DFT results

C12H10Br3N3O2 (space group P-1); r2SCAN+rVV10; E_above_hull: 262 meV/atom; E_coh: 4.86 eV atom⁻¹; density: 2.28 g/cm³
LaMgCu2Si2 (space group P-3m1); r2SCAN meta-GGA; elastic stiffness constant C11: 205 GPa; elastic stiffness constant C12: 54.5 GPa; elastic stiffness constant C13: 50.6 GPa; elastic stiffness constant C33: 143 GPa; elastic stiffness constant C44: 59.4 GPa; elastic stiffness constant C14: 17.5 GPa
ZrCr2Al5 (space group I4/mmm); r2SCAN meta-GGA; elastic stiffness constant C11: 217 GPa; elastic stiffness constant C12: 31.2 GPa; elastic stiffness constant C13: 77.0 GPa; elastic stiffness constant C33: 163 GPa; elastic stiffness constant C44: 108 GPa; elastic stiffness constant C66: 76.7 GPa
ZnIrAsO6 (space group P-31c), at 600 K; r2SCAN meta-GGA; frequency at 50% cumulative lattice thermal conductivity for 100 nm grains: 78 cm⁻¹; frequency at 90% cumulative lattice thermal conductivity for 100 nm grains: 266 cm⁻¹
Sr3Pd4In4 (space group Immm); r2SCAN meta-GGA; interband contribution to ε2 at 0.5 eV: 55; interband contribution to ε2 at 0.75 eV: 38; interband contribution to ε2 at 1 eV: 29; interband contribution to ε2 at 1.25 eV: 31; interband contribution to ε2 at 1.5 eV: 24; interband contribution to ε2 at 2 eV: 11
Zr2TiPd4As4 (space group Pm); r2SCAN meta-GGA; formation energy: -0.9 eV atom⁻¹
YIn4I7 (space group C2/m); r2SCAN+rVV10; cell volume per atom: 40 Å^3/atom
FrBiCdCl6 (space group P312); r2SCAN+rVV10; average Bader volume of Fr: 44.4 Å^3; average Bader volume of Bi: 20.4 Å^3; average Bader volume of Cd: 15.9 Å^3; average Bader volume of Cl: 34.3 Å^3
SrCaLi (space group P4/nmm); HSEsol (remark: doubtful); N(E) within ~0.2 eV of EF: 0.852 states/eV per atom
C5H5BrN2 (space group P21/c); r2SCAN+rVV10; elastic stiffness constant C44: 7.9 GPa; elastic stiffness constant C55: 8.2 GPa; elastic stiffness constant C66: 1.6 GPa; elastic stiffness constant C15: -5.0 GPa; elastic stiffness constant C25: 1.4 GPa; elastic stiffness constant C35: 1.3 GPa
ordered MgTe0.5S0.5 (space group P3m1), point defect Mg(i); HSE06 hybrid DFT (remark: further charges may be stable); trap level Et − Ev (+2/+1): 1.75 eV; trap depth Ec − Et (+2/+1): 0.65 eV
BaFeAtO6 (space group P312); r2SCAN+U; Fe spin moment magnitude (with SOC): 4.00 μ_B
Y5Os2O12 (space group C2/m); r2SCAN meta-GGA; cell volume per atom: 13 Å^3/atom
C14H9IN4O2 (space group P21); r2SCAN+rVV10; CBM effective mass: 16.00 m_e
InGa4BSb6 (space group P3m1); DFT-LDA; cell volume per atom: 27 Å^3/atom
BiMgO3 (space group P21/c); r2SCAN meta-GGA; energy offset between the first and second valence bands: 0.00 eV